First-principles data

1. alpha-quartz SiO2, (Mg_Si + B_Si) complex: DFT (r2SCAN) (remark: the host may rearrange around B_Si–Mg_Si(+2); the host may rearrange around Mg_Si(+1); a lower state of Mg_Si(+1) may be missing) binding energy for B_Si¹⁺ + Mg_Si¹⁺ -> (B_Si-Mg_Si)²⁺ (> 0 is attractive) 1.28 eV
2. Y8Ge3AsTe3 (R-3m, rhombohedral): r2SCAN+rVV10 interband part of Im ε(ω) at a photon energy of 0.5 eV 25, interband part of Im ε(ω) at a photon energy of 0.75 eV 8.9, interband part of Im ε(ω) at a photon energy of 1 eV 8.9, interband part of Im ε(ω) at a photon energy of 1.25 eV 8.8, interband part of Im ε(ω) at a photon energy of 1.5 eV 11, interband part of Im ε(ω) at a photon energy of 2 eV 12
3. (11-20)-oriented MgLa2SnO6 surface (R-3, rhombohedral), t_film = 11.4 Å: DFT (r2SCAN) surface electron affinity (EA) 2.96 eV
4. Ag2PTeSe4 (P1): r2SCAN+rVV10 Ag 4d partial density of states at the Fermi level per eV per Ag atom 0.024, P 3p partial density of states at the Fermi level per eV per P atom 0.026, Te 5s partial density of states at the Fermi level per eV per Te atom 0.006, Te 5p partial density of states at the Fermi level per eV per Te atom 0.30, Se 4p partial density of states at the Fermi level per eV per Se atom 0.11
5. Zn2Fe(PO4)2 (P-1, triclinic): r2SCAN+U NN P–O separation 1.50 angstrom, NN Zn–O separation 1.88 angstrom, NN Fe–O separation 2.15 angstrom
6. P63/mmc WSe2(0001) on P4mm BaTiO3(100): r2SCAN+rVV10 work of separation 0.539 J m⁻², d_min (film–substrate) 2.96 angstrom, interface dipole -0.321 eV
7. CrAuAl2 (Pmmn, orthorhombic): DFT (r2SCAN) calculated density 7.55 g/cm^3, energy relative to competing phases 17 meV/atom, atomisation energy per atom 3.87 eV/atom, total DOS at the Fermi energy 0.27 per eV per atom
8. LiSc2RuO6 (P21/c, monoclinic): r2SCAN shifted to the HSE06 gap refractive index at 589 nm at 21° to the c axis 2.47, refractive index n along [010] at λ = 589 nm 2.52, n (λ = 589 nm, E at 52° to a) 2.58